Simulation summary

With r2SCAN+rVV10, we obtain for orthorhombic NO6TeY [Cmce] an electron effective mass m* of 11.00 m0. Calculations on the (001) monoclinic barium indium iridium oxide Ba4InIr3O12 surface [C2/m] (terminated by half a layer of In, with O beneath) with r2SCAN yield a local magnetic moment of the topmost Ir atoms of 0.79 Bohr magnetons.